Computed values

V4Cd5O12 [C2/c] by r2SCAN → d_avg (Cd site to first-shell neighbours) 2.228 Å
BaInGa [P4/nmm] by r2SCAN → interband part of Im ε(ω) at a photon energy of 0.5 eV 13, interband part of Im ε(ω) at a photon energy of 0.75 eV 18, interband part of Im ε(ω) at a photon energy of 1 eV 14, interband part of Im ε(ω) at a photon energy of 1.25 eV 15, interband part of Im ε(ω) at a photon energy of 1.5 eV 32, interband part of Im ε(ω) at a photon energy of 2 eV 32